Within r²SCAN, Sc₃HfCo₄ (011) (Pmmm) (terminated by Sc (out of ScCo), with ScCo and HfCo beneath and, on the other side, terminated by Co (out of ScCo), with ScCo and HfCo beneath) is found to have an avg. surface energy γs of 2.25 J m⁻² and a directionally averaged mean tensile surface stress f of 0.7 N/m. TiRhNi₂ (I4/mmm) (lattice parameters set to TiRhCu₂ values) was studied in PBEsol+SOC, where its mean density of states in a window of roughly ±0.2 eV centred on EF equals 1.131 states/eV per atom, its maximum atom-resolved spin moment equals 0.407 Bohr magnetons and its maximum absolute m_orb over all atomic sites equals 0.042 Bohr magnetons.